At the r2SCAN+D3(BJ) level, InSbS (C2/m) shows a volume of the unit cell (Z = 4) of 354.4 Å³ and a volume per atom of 29.53 Å³.
At the DFT-PBE level, SrRh2B2 (I4/mmm) shows a unit-cell volume (Z = 2) of 162.3 Å³ and a volume per atom of 16.23 Å³.
At the vdW-DF-C09 level, In4Ga2AsSb5 (P3m1) shows a volume of the conventional unit cell of 386.6 Å³ and a number of atoms in the cell of 12.
At the MACE-MPA-0 (machine-learned potential) level, La4TiZrO10 (Amm2) shows a cell volume V of 556.7 Å³, a number of formula units Z of 2 and a volume per atom of 17.40 Å³.
At the DFT-PBEsol level, WMoSi4 (C2/m) shows a unit cell volume of 160.0 Å³ and a number of formula units Z of 2.
At the PBE+D3(BJ) level, LiTi3S6 (P-3m1) shows a unit cell volume of 168.0 Å³, a number of atoms in the cell of 10 and a volume per atom of 16.80 Å³.
According to Stillinger-Weber (force field), Zn6Te5S (P31m) has a unit cell volume (12 atoms) of 321.1 Å³.
At the DFT-r2SCAN level, Co2AlRu3Cu2 (I4mm) shows a volume of the conventional unit cell (Z = 2) of 200.0 Å³.
According to SCAN+rVV10, Cd2ZnTe3 (Imm2) has a unit cell volume of 385.0 Å³ and a number of formula units Z of 2.
According to r2SCAN+rVV10, Ba2Ge3Si (R32) has a unit cell volume (hexagonal axes) of 967.7 Å³ and a number of formula units Z of 6.
According to MACE-MPA-0 (machine-learned potential), Sr2CaZn2P4 (C2/m) has a unit-cell volume (18 atoms) of 400.6 Å³ and a volume per atom of 22.26 Å³.
According to DFT-PBEsol, Lu2SbBi (R-3m) has a conventional cell volume (hexagonal axes, 12 atoms) of 334.2 Å³ and a volume per atom of 27.85 Å³.
According to DFT-r2SCAN, YMg2Ir (Pnma) has a unit cell volume (32 atoms) of 682.2 Å³.
At the DFT-PBE level, Li2TaNbO6 (C2) shows a cell volume (20 atoms) of 250.8 Å³ and a volume per atom of 12.54 Å³.
According to DFT-r2SCAN, GeRe2O6 (Pbcn) has a cell volume V of 362.2 Å³, a number of formula units Z of 4 and a volume per atom of 10.06 Å³.
According to MS-PBEl, Mg4Au2Sn (R-3m) has a unit-cell volume (hexagonal axes) of 438.4 Å³ and a number of formula units Z of 3.